First-principles data

Calculations on As2HgO6 (P-31m, trigonal) with DFT-r2SCAN yield a main component Vzz of the EFG tensor at As of 1.85 ×10²¹ V/m², an EFG asymmetry (As) of 0.00, a magnitude of the As quadrupole coupling constant of 13.9 MHz, a maximum arsenic nuclear quadrupole resonance (NQR) frequency of 6.94 MHz, a main component Vzz of the EFG tensor at O of -12.8 ×10²¹ V/m² and an EFG asymmetry (O) of 0.53.

With DFT-r2SCAN, we obtain for Au2Ba8IrPd (P2/m, monoclinic) an electronic density of states N(EF) with SO coupling of 0.48 per eV per atom.

With DFT-HSE06, we obtain for Si on Sb's site in Sr2ScSbO6 (P21/c) an acceptor level (−/0) above Ev of 1.10 eV and an acceptor level (−/0) below Ec of 4.60 eV.

Calculations on Co2MgO8P2 (P2_1/c, monoclinic) (evaluated at temperature T = 600 K) with r²SCAN+U yield a median phonon MFP for thermal transport of 9.0 nm, a median velocity of the phonons responsible for heat conduction of 2.9 km/s and a median relaxation time of heat-carrying phonons of 2.9 ps.

With DFT-r2SCAN, we obtain for As4Ba2Li4Sr (Immm, orthorhombic) a bulk modulus of 42 GPa.

With DFT-r2SCAN, we obtain for the (01-12) surface of CaHf4S8 (R-3m) (ending in 2 S over 2 Hf and, on the other side, ending in 2 S over CaHf2) a mean surface energy γ of 0.58 J/m^2 and an average isotropic surface stress (positive = tensile) of 0.6 N/m.

With DFT-r2SCAN, we obtain for SiY2Zn5 (Cmcm, orthorhombic) an unscreened Drude plasma energy of 3.39 eV, a smallest principal value of unscreened ħω_p of 2.26 eV, a position of the lowest plasmon resonance of 13.86 eV, a plasmonic quality factor −ε1/ε2 at 633 nm of 0.09, a solar absorptance of an opaque sample of 43 % and a visible light transmittance of a 10 nm film of 26 %.

Calculations on Bi2SSe2 (Pnma, orthorhombic) with G0W0@r²SCAN (with r²SCAN's spin-orbit coupling added) yield a calculated minimum direct gap minus fundamental gap from G0W0 with spin-orbit coupling of 0.08 eV.

Calculations on B2Co5Ga (Immm, orthorhombic) with DFT-r2SCAN yield a logarithmic derivative of the magnetic moment with respect to volume of 1.16 and a bulk modulus −V(∂P/∂V) of 205 GPa.

With HSE06 + SOC, we obtain for holes in β-PbO (Pbcm) a S (600 K, doping 1e+18 cm⁻³) of 806 μV K⁻¹, a S (600 K, doping 1e+19 cm⁻³) of 608 μV K⁻¹, a S (600 K, doping 1e+20 cm⁻³) of 410 μV K⁻¹ and a S (600 K, doping 1e+21 cm⁻³) of 214 μV K⁻¹.

With phonons at Γ and the response to a field (r²SCAN), we obtain for In8O11Sc2 (I4/m, tetragonal) (temperature: 900, bands: hse06, carriers: electrons, doping: 19) an εs (AMSET input) of 9.9 and a polar phonon effective energy ħω_eff of 62 meV.

Calculations on Zr3PtAu2Al3 (P-62m) with DFT-r2SCAN yield a CIELAB lightness of 77, a CIELAB a* of 3, a color parameter b* of -2 and a CIE 1976 a,b chroma of 3.

With DFT-r2SCAN, we obtain for Ag2Ba2Pd (C2/m, monoclinic) a mean Ba Bader volume of 30.3 Å³, a mean Pd Bader volume of 30.1 Å³ and a mean Ag Bader volume of 32.4 Å³.

Calculations on goethite (FeHO2) (Pnma, orthorhombic) with r²SCAN+U yield an RMS atomic displacement (Fe, a axis, 298 K) of 0.065 Å, a root-mean-square displacement of iron atoms along b at 298 K of 0.061 Å, a root mean square atomic displacement (Fe, ∥ c, 298 K) of 0.072 Å, an RMS atomic displacement (O, a axis, 298 K) of 0.076 Å, a root-mean-square displacement of oxygen atoms along b at 298 K of 0.075 Å and a root mean square atomic displacement (O, ∥ c, 298 K) of 0.075 Å.

Calculations on CdMo3O12Th (P6_3/m, hexagonal) with DFT-r2SCAN yield an occupation n_4d per Mo atom of 3.4, an occupied Mo 4d band center relative to the valence band maximum of -3.53 eV, an occupation n_2p per O atom of 4.7 and an occupied O 2p band center relative to the valence band maximum of -1.87 eV.

Calculations on B19 IrW (Pmma, orthorhombic) ([001] axis strained uniaxially by +1.2%) with DFT-PBEsol yield a density of electronic states g(E) within roughly 0.2 eV on either side of the Fermi level of 0.638 states/eV per atom, an energy difference ΔE with respect to the unstrained lattice of 3.428 meV/atom and an axial stress under uniaxial loading (tensile positive) of 6.183 GPa.